DFT results

[r2SCAN+rVV10 with HSE06 band edges] rock-salt SrTe [Fm-3m], interstitial Te: number of unpaired electrons in the +1 charge state = 1, number of unpaired electrons in the 0 charge state = 0.00
[r2SCAN with HSE06 band edges] AlZn2AgSe4 [#121], Ag_Zn defect: number of unpaired electrons in the 0 charge state = 1, number of unpaired electrons in the -1 charge state = 0.00
[r2SCAN+rVV10 with HSE06 band edges] ZnMgTeSe [#160], V_Te defect: number of unpaired electrons in the +2 charge state = 0.00, number of unpaired electrons in the 0 charge state = 0.00, number of unpaired electrons in the -1 charge state = 1, number of unpaired electrons in the -2 charge state = 0.00
[r2SCAN with HSE06 band edges] ordered Hf0.75Ti0.25O2 [#2], V_Ti defect (remark: further charges may be stable): number of unpaired electrons in the +1 charge state = 1, number of unpaired electrons in the 0 charge state = 0.00, number of unpaired electrons in the -3 charge state = 1, number of unpaired electrons in the -4 charge state = 0.00
[r2SCAN with HSE06 band edges] Ga2SrGe2O8 [#14], V_Sr defect (remark: further charges may be stable): number of unpaired electrons in the +2 charge state = 2, number of unpaired electrons in the -1 charge state = 1, number of unpaired electrons in the -2 charge state = 0.00
[r2SCAN+rVV10 with HSE06 band edges] In3Sc2YSe6 [#12], Zr_Sc defect: number of unpaired electrons in the +1 charge state = 0.00, number of unpaired electrons in the 0 charge state = 1
[r2SCAN with HSE06 band edges] marcasite FeTe2 [Pnnm], F on Te's site (remark: further charges may be stable): number of unpaired electrons in the 0 charge state = 3, number of unpaired electrons in the -2 charge state = 1
[r2SCAN with HSE06 band edges] WBaO4 [#14], Nb_W defect, 4e (0.01, 0.16, 0.42) (remark: further charges may be stable): number of unpaired electrons in the +2 charge state = 1, number of unpaired electrons in the +1 charge state = 0.00, number of unpaired electrons in the -1 charge state = 0.00
[r2SCAN+rVV10 with HSE06 band edges] Ti3Pb2O8 [#12], Pb_i defect (remark: further charges may be stable): number of unpaired electrons in the +4 charge state = 0.00, number of unpaired electrons in the +2 charge state = 0.00, number of unpaired electrons in the +1 charge state = 1, number of unpaired electrons in the 0 charge state = 2
[r2SCAN with HSE06 band edges] BaCO3 [Pmmn], interstitial Li (remark: further charges may be stable): number of unpaired electrons in the +1 charge state = 0.00, number of unpaired electrons in the 0 charge state = 1
[r2SCAN with HSE06 band edges] Sr2Ca(BO3)2 [R-3m], Be on B's site (remark: further charges may be stable; The perfect crystal gains by a distortion that a defect or a carrier set off in another calculation, so it is probably unstable at 0 K, and these numbers are for the undistorted form): number of unpaired electrons in the 0 charge state = 1, number of unpaired electrons in the -1 charge state = 0.00
[r2SCAN with HSE06 band edges] BaGe2O5 [#64], V_Ge defect, Wyckoff position 8f (0, -0.0, 0.36): number of unpaired electrons in the -4 charge state = 0.00
[r2SCAN+rVV10 with HSE06 band edges] ordered CdTe0.75Se0.25 [#215], Se_i defect: number of unpaired electrons in the +2 charge state = 0.00, number of unpaired electrons in the +1 charge state = 1, number of unpaired electrons in the 0 charge state = 0.00
[r2SCAN with HSE06 band edges] Y(SeO3)F [P21/m], interstitial O: number of unpaired electrons in the 0 charge state = 0.00, number of unpaired electrons in the -1 charge state = 1, number of unpaired electrons in the -2 charge state = 0.00
[r2SCAN with HSE06 band edges] Ca2PdO4 [Pbam], O vacancy, site 4g at 0.21 0.05 0 (remark: further charges may be stable): number of unpaired electrons in the 0 charge state = 0.00, number of unpaired electrons in the -1 charge state = 1, number of unpaired electrons in the -2 charge state = 0.00
[r2SCAN with HSE06 band edges] PbB4O7 [#31], O_i defect: number of unpaired electrons in the +2 charge state = 0.00, number of unpaired electrons in the +1 charge state = 1, number of unpaired electrons in the 0 charge state = 0.00, number of unpaired electrons in the -2 charge state = 0.00
[r2SCAN+rVV10 with HSE06 band edges] InLaGeS4 [#4], Al_Ge defect: number of unpaired electrons in the +1 charge state = 0.00, number of unpaired electrons in the 0 charge state = 1, number of unpaired electrons in the -1 charge state = 0.00
[r2SCAN+rVV10 with HSE06 band edges] Tl2Rb3I5 [#12], H_i defect: number of unpaired electrons in the +1 charge state = 0.00, number of unpaired electrons in the 0 charge state = 1, number of unpaired electrons in the -1 charge state = 0.00
[r2SCAN with HSE06 band edges] SnTiCa2Si2O10 [#2], H_i defect (remark: further charges may be stable): number of unpaired electrons in the +1 charge state = 0.00, number of unpaired electrons in the 0 charge state = 1
[r2SCAN+rVV10 with HSE06 band edges] InCdPSe [#160], V_In defect: number of unpaired electrons in the +3 charge state = 0.00, number of unpaired electrons in the +1 charge state = 0.00, number of unpaired electrons in the -1 charge state = 0.00, number of unpaired electrons in the -2 charge state = 1, number of unpaired electrons in the -3 charge state = 0.00
[r2SCAN with HSE06 band edges] Li8N2Te [#109], V_Li defect, multiplicity 16, Wyckoff letter c, fractional position 0.19, 0.25, 0.55 (remark: further charges may be stable): number of unpaired electrons in the 0 charge state = 1, number of unpaired electrons in the -1 charge state = 0.00
[r2SCAN+rVV10 with HSE06 band edges] ordered Cd0.5Zn0.5Se [#160], Se_Cd defect (remark: further charges may be stable): number of unpaired electrons in the +2 charge state = 0.00, number of unpaired electrons in the +1 charge state = 1, number of unpaired electrons in the 0 charge state = 0.00, number of unpaired electrons in the -2 charge state = 0.00
[r2SCAN with HSE06 band edges] Sr3P14 [#14], Se_P defect, 4e (0.43, 0.55, 0.82) (remark: further charges may be stable): number of unpaired electrons in the +1 charge state = 0.00, number of unpaired electrons in the 0 charge state = 1, number of unpaired electrons in the -1 charge state = 0.00
[r2SCAN+rVV10 with HSE06 band edges] NaKTe [#62], F_Te defect: number of unpaired electrons in the +1 charge state = 0.00, number of unpaired electrons in the 0 charge state = 1
[r2SCAN with HSE06 band edges] Hg2AsO4F [#15], Li_Hg defect, Wyckoff position 8f (0.15, 0.39, 0.84) (remark: further charges may be stable): number of unpaired electrons in the 0 charge state = 1, number of unpaired electrons in the -1 charge state = 0.00
[r2SCAN with HSE06 band edges] BaAl4O7 [Pmn21], interstitial Al (remark: further charges may be stable): number of unpaired electrons in the +3 charge state = 0.00, number of unpaired electrons in the +2 charge state = 1, number of unpaired electrons in the +1 charge state = 0.00
[r2SCAN with HSE06 band edges] GeS2O6 [#14], V_O defect, 4e (0.28, 0.17, 0.97): number of unpaired electrons in the +2 charge state = 0.00, number of unpaired electrons in the +1 charge state = 1, number of unpaired electrons in the 0 charge state = 0.00, number of unpaired electrons in the -1 charge state = 1, number of unpaired electrons in the -2 charge state = 0.00
[r2SCAN+rVV10 with HSE06 band edges] BaTe2 [#140], Br_Te defect: number of unpaired electrons in the +1 charge state = 0.00, number of unpaired electrons in the 0 charge state = 1, number of unpaired electrons in the -1 charge state = 0.00
[r2SCAN with HSE06 band edges] Ba2Cu2Cd2S5 [C2/m], Cd on Ba's site: number of unpaired electrons in the +1 charge state = 1, number of unpaired electrons in the 0 charge state = 0.00, number of unpaired electrons in the -1 charge state = 1, number of unpaired electrons in the -2 charge state = 0.00
[r2SCAN with HSE06 band edges] ZnAs2 [#96], O_As defect, site multiplicity 8, Wyckoff letter b, coordinates 0.0, 0.98, 0.87: number of unpaired electrons in the +1 charge state = 0.00, number of unpaired electrons in the 0 charge state = 1, number of unpaired electrons in the -1 charge state = 0.00
[r2SCAN with HSE06 band edges] ordered Hg0.5Zn0.5S [#115], S_i defect: number of unpaired electrons in the +1 charge state = 1, number of unpaired electrons in the 0 charge state = 0.00
[r2SCAN with HSE06 band edges] Ga2Ag2SeS3 [#5], N_Se defect: number of unpaired electrons in the 0 charge state = 1, number of unpaired electrons in the -1 charge state = 0.00